Compound	Symmetry	Functional	Remark	Result
WTi3N4	Pm-3m	r2SCAN meta-GGA	-	mass per unit volume 8.28 g/cm3; E_coh 6.59 eV per atom; Fermi-level density of states 0.49 per eV per atom
GaAl2Te3	C2/m	r2SCAN+rVV10	-	mass per unit volume 4.49 g/cm3; energy above the lowest-energy combination of other phases 0 meV atom⁻¹; E_coh 3.43 eV per atom
Cu4GaP10	R3m	r2SCAN meta-GGA	-	mass per unit volume 4.16 g/cm3; energy above the lowest-energy combination of other phases 64 meV atom⁻¹; E_coh 3.63 eV per atom; Fermi-level density of states 0.29 per eV per atom
SnMo2O7	P2/c	r2SCAN+rVV10	-	mass per unit volume 5.43 g/cm3; energy above the lowest-energy combination of other phases 102 meV atom⁻¹; E_coh 5.52 eV per atom
melt-quenched amorphous La2O3-WO3-Nb2O5 (molar ratio 33.8:46.2:20)	-	r2SCAN+rVV10	a learned potential made the glass	mass density ρ_m 5.882 g/cm3; E 55.577 GPa; mean cation coordination number 6.277; average bond distance 2.216 Å; formation energy -3.068 eV per atom
orthorhombic Ca3AsN	-	r2SCAN meta-GGA	-	mass per unit volume 3.26 g/cm3; energy above the lowest-energy combination of other phases -132 meV atom⁻¹; E_coh 4.08 eV per atom
melt-quenched amorphous HfO2-SiO2-Al2O3 (molar ratio 67.7:29.7:2.6)	-	r2SCAN+rVV10	a learned potential made the glass	mass density ρ_m 7.044 g/cm3; E 122.815 GPa; mean cation coordination number 5.550; average bond distance 1.991 Å; formation energy -3.454 eV per atom
Bi2In5Te	I4/mcm	r2SCAN+rVV10	-	mass per unit volume 8.16 g/cm3; energy above the lowest-energy combination of other phases 79 meV atom⁻¹; E_coh 2.64 eV per atom; Fermi-level density of states 0.48 per eV per atom
SrLaFe3O7	Cmm2	r2SCAN+U	-	mass per unit volume 4.75 g/cm3; energy above the lowest-energy combination of other phases 44 meV atom⁻¹
CuAu5Se3	P21/m	r2SCAN+rVV10	-	mass per unit volume 11.50 g/cm3; energy above the lowest-energy combination of other phases 40 meV atom⁻¹; E_coh 3.52 eV per atom; Fermi-level density of states 0.15 per eV per atom
Mg2SnGeN4	Pmn21	r2SCAN meta-GGA	-	mass per unit volume 4.82 g/cm3; energy above the lowest-energy combination of other phases 19 meV atom⁻¹; E_coh 4.31 eV per atom
Nb2ZnIn	I4/mmm	r2SCAN meta-GGA	-	mass per unit volume 8.60 g/cm3